Computed values

When ordered CsFeSn0.125Si1.875O6 [No. 1] (gap: HSE06, wavelength: 589, thickness: 500) is calculated with r²SCAN+U with independent particles and HSE06's gap, the spread of the onset of absorption between polarisations is 0.02 eV, the absorption coefficient at 589 nm is 0.00 per μm, the limiting solar efficiency of a film 500 nm thick is 0.0 %, the electronic permittivity by independent particles is 2.61 and the Abbe number is 39.0.